1. GaIrCeH (space group P4/nmm): DFT-r2SCAN theoretical electronic band gap E_g with SOC included 0.00 eV
2. pyrite-type MgSe2 (space group Pa-3), S on Se's site: r2SCAN with HSE06 band edges E(0/-1) - E_VBM 2.13 eV, E_CBM - E(0/-1) 0.51 eV, E(-1/-2) - E_VBM 2.40 eV, E_CBM - E(-1/-2) 0.24 eV
3. TlSbF₈ (space group Amm2): WC (remark: doubtful: it relaxed to a cell whose proportions differ from the given one's by over 8%) effective mass of electrons 0.38 m_0
4. Li₂Sn₃P₄O₁₄ (space group P1̄), Sn-119 Mossbauer data: DFT-r2SCAN ⟨δ⟩ relative to CaSnO₃ or SnO₂ 3.97 mm/s
5. Ta4S9Br8 (space group I4mm): r2SCAN+rVV10 theoretical bandgap energy 1.36 eV
6. trigonal GeO₂(101̄0)/YScO₃(110): r2SCAN+rVV10 minimum interfacial distance 1.78 Å
7. As₂SO₆ (space group P2₁2₁2), substitutional Se on the As site: DFT-HSE06 E(+1/0) - E_VBM 2.65 eV, E_CBM - E(+1/0) 3.15 eV, E(0/-1) - E_VBM 2.72 eV, E_CBM - E(0/-1) 3.07 eV, E(-1/-3) - E_VBM 3.76 eV, E_CBM - E(-1/-3) 2.04 eV
8. In₂Pt₈As(001) surface (space group P4/mmm), terminated by half a plane of As, with 2 Pt beneath: DFT-r2SCAN mean tensile surface stress (τ_11 + τ_22)/2 1.5 N/m